DFT results

Q: What does r2SCAN+rVV10 give for Pt₃S₂ (space group R3̄m)?
A: The crystal density is 10.08 g/cm^3, the formation energy ΔEcp relative to the most competing phases is 569 meV per atom, the cohesive energy (E_coh) is 4.75 eV per atom and the electronic density of states at the Fermi level N(EF) is 0.47 per eV per atom.

Q: What does a learned potential give for amorphous Si55Y23Sr22 oxynitride with 35% N?
A: The density (d) is 3.777 g/cm^3, the atomic number density is 71.552 atoms/nm³ and the mean cation co-ordination number is 5.223.

Q: What does r2SCAN give for Fe4Ni (space group Fmmm)?
A: The crystal density is 8.13 g/cm^3, the formation energy ΔEcp relative to the most competing phases is 36 meV per atom, the cohesive energy (E_coh) is 4.68 eV per atom and the electronic density of states at the Fermi level N(EF) is 0.77 per eV per atom.

Q: What does PBEsol give for La₃GaC (space group Pnma)?
A: The crystal density is 6.31 g/cm^3, the formation energy ΔEcp relative to the most competing phases is 52 meV per atom and the electronic density of states at the Fermi level N(EF) is 0.40 per eV per atom.

Task: estimate the r2SCAN result for Zr₅Ir₃ (space group P6₃/mcm).
Answer: crystal density 11.10 g/cm^3, formation energy ΔEcp relative to the most competing phases 10 meV per atom, cohesive energy (E_coh) 7.04 eV per atom and electronic density of states at the Fermi level N(EF) 0.83 per eV per atom

Task: estimate the r2SCAN result for BaMo₂O₄(PO₄)₂ (space group P2₁/c).
Answer: crystal density 4.22 g/cm^3, formation energy ΔEcp relative to the most competing phases -32 meV per atom and cohesive energy (E_coh) 5.64 eV per atom

Task: estimate the r2SCAN result for LiMgGaAlPbBi (space group P2₁/m).
Answer: crystal density 6.20 g/cm^3, formation energy ΔEcp relative to the most competing phases 56 meV per atom, cohesive energy (E_coh) 2.68 eV per atom and electronic density of states at the Fermi level N(EF) 0.23 per eV per atom

Q: What does r2SCAN+rVV10 give for amorphous Sb28Ge19Te32Se21 (remark: a learned potential made the glass)?
A: The mass per unit volume is 5.514 g/cm^3, the E-modulus is 23.929 GPa, the mean coordination number ⟨r⟩ is 2.796, the average nearest-neighbor bond length is 2.721 Å and the formation energy per atom is -0.035 eV per atom.

Q: What does r2SCAN+rVV10 give for amorphous Si₀.₇₅Na₀.₂₅Ox (remark: a learned potential made the glass)?
A: The volumetric mass density is 2.39 g/cm^3.

Q: What does r2SCAN give for AgCrIrO₆ (space group P3̄1c)?
A: The crystal density is 7.27 g/cm^3.

Q: What does r2SCAN+rVV10 give for amorphous Zr₀.₆₅Hf₀.₁₄Mg₀.₁₃Ta₀.₀₈Ox (remark: a learned potential made the glass)?
A: The mass per unit volume is 6.081 g/cm^3, the E-modulus is 128.516 GPa, the mean number of nearest neighbours around a cation is 6.223, the average nearest-neighbor bond length is 2.106 Å and the formation energy per atom is -3.540 eV per atom.

Q: What does r2SCAN+rVV10 give for CsPbF₃ (cesium lead fluoride) (space group P4mm)?
A: The crystal density is 6.03 g/cm^3 and the cohesive energy (E_coh) is 4.04 eV per atom.
As measured, CsPbF3 (Pm-3m) has a density of 6 g/cm³.

Q: What does PBEsol give for Sr₂Au₂HfSe₅ (space group C2/m)?
A: The crystal density is 7.677 g/cm^3, the mean nearest-neighbour (NN) spacing is 2.678 Å, the a is 13.38 Å, the unit-cell edge length b is 4.080 Å, the c-axis lattice parameter is 10.04 Å and the interaxial angle β in the conventional cell is 115.6 deg.

Q: What does PBEsol give for Ir₂Co₄PtGeSi₄ (space group I4mm)?
A: The crystal density is 11.61 g/cm^3, the mean nearest-neighbour (NN) spacing is 2.406 Å, the a is 3.913 Å, the c-axis lattice parameter is 18.69 Å and the average Ir-site bond length (13 nearest neighbors) is 2.699 Å.

Task: estimate the r2SCAN result for Sr₂Cu₂TeSeF₂ (space group P4mm).
Answer: crystal density 5.85 g/cm^3

Q: What does r2SCAN give for MoMn₃S₄ (space group P4̄3m) (remark: doubtful)?
A: The crystal density is 3.691 g/cm^3, the mean nearest-neighbour (NN) spacing is 2.377 Å, the a is 5.594 Å and the average S-site bond length (4 nearest neighbors) is 2.393 Å.

Q: What does r2SCAN give for rock-salt YN (space group Fm-3m)?
A: The crystal density is 5.83 g/cm^3, the formation energy ΔEcp relative to the most competing phases is -334 meV per atom and the cohesive energy (E_coh) is 6.41 eV per atom.
In the lab, YN (Fm-3m) shows a density of 5.9 g/cm³ (cubic, theoretical (fully dense) density) and a cohesive energy of 1197 kJ/mol (heats of formation).

Q: What does r2SCAN+U give for MgCoPdO₃ (space group C2/c)?
A: The crystal density is 6.56 g/cm^3, the formation energy ΔEcp relative to the most competing phases is 53 meV per atom and the electronic density of states at the Fermi level N(EF) is 0.08 per eV per atom.

Task: estimate the r2SCAN result for TiGe (space group P-6m2).
Answer: crystal density 4.651 g/cm^3, mean nearest-neighbour (NN) spacing 2.511 Å, a 4.399 Å, c-axis lattice parameter 10.27 Å and average Ti-site bond length (4 nearest neighbors) 2.649 Å
Measurements on TiGe (orthorhombic, Pmm2) find a density of 5.86 g/cm³.

Task: estimate the r2SCAN+rVV10 result for amorphous Sb–Te–Se (36 at.% Sb, 39 at.% Te and 25 at.% Se) (remark: a learned potential made the glass).
Answer: volumetric mass density 5.61 g/cm^3

Task: estimate the r2SCAN+rVV10 result for ordered SnTe₀.₂₅Se₀.₇₅ (space group Pm).
Answer: crystal density 6.10 g/cm^3, formation energy ΔEcp relative to the most competing phases 14 meV per atom and cohesive energy (E_coh) 3.47 eV per atom

Task: estimate the r2SCAN result for NiCu (space group Fd3̄m) (remark: elastically unstable).
Answer: crystal density 9.26 g/cm^3

Q: What does r2SCAN give for Ba₂SnSbO₆ (space group Fm3̄m)?
A: The crystal density is 6.90 g/cm^3, the formation energy ΔEcp relative to the most competing phases is 57 meV per atom, the cohesive energy (E_coh) is 5.00 eV per atom and the electronic density of states at the Fermi level N(EF) is 0.08 per eV per atom.

Task: estimate the r2SCAN+rVV10 result for BaSb₂F₁₂ (barium hexafluoroantimonate) (space group P1̄).
Answer: crystal density 4.86 g/cm^3, formation energy ΔEcp relative to the most competing phases -52 meV per atom and cohesive energy (E_coh) 4.17 eV per atom

Task: estimate the r2SCAN+rVV10 result for amorphous Al₀.₅₂Ti₀.₃₉Ba₀.₀₉Ox (remark: a learned potential made the glass).
Answer: mass per unit volume 3.721 g/cm^3, E-modulus 119.895 GPa, mean number of nearest neighbours around a cation 5.251, average nearest-neighbor bond length 2.013 Å and formation energy per atom -3.281 eV per atom

Q: What does r2SCAN+rVV10 give for ScSbSe₂ (space group Pnma) (without spin polarization)?
A: The crystal density is 4.79 g/cm^3 and the cohesive energy (E_coh) is 4.33 eV per atom.

Q: What does r2SCAN give for YGe₃N₅ (space group P2₁)?
A: The crystal density is 5.51 g/cm^3, the formation energy ΔEcp relative to the most competing phases is 52 meV per atom and the cohesive energy (E_coh) is 4.92 eV per atom.

Q: What does r2SCAN give for AcVO4 (space group P21/c)?
A: The crystal density is 6.34 g/cm^3, the formation energy ΔEcp relative to the most competing phases is -266 meV per atom and the cohesive energy (E_coh) is 6.56 eV per atom.

Q: What does r2SCAN+rVV10 give for amorphous Si46Li25Al21B8 oxide (remark: a learned potential made the glass)?
A: The mass per unit volume is 2.341 g/cm^3, the E-modulus is 68.050 GPa, the mean number of nearest neighbours around a cation is 3.836, the average nearest-neighbor bond length is 1.727 Å and the formation energy per atom is -2.913 eV per atom.

Q: What does r2SCAN give for AcRhSi₃ (space group C2/m)?
A: The crystal density is 7.26 g/cm^3, the formation energy ΔEcp relative to the most competing phases is 33 meV per atom, the cohesive energy (E_coh) is 5.35 eV per atom and the electronic density of states at the Fermi level N(EF) is 0.29 per eV per atom.

Task: estimate the r2SCAN result for PbZrO₃ (lead zirconate) (space group Amm2).
Answer: crystal density 7.84 g/cm^3
As measured, PbZrO3 (Pbam) has a density of 8.3 g/cm³.

Q: What does r2SCAN give for Pd₄ZnO₈ (space group R3̄m)?
A: The crystal density is 6.344 g/cm^3, the mean nearest-neighbour (NN) spacing is 2.042 Å, the a is 6.158 Å, the c-axis lattice parameter is 14.80 Å and the average Pd-site bond length (6 nearest neighbors) is 2.070 Å.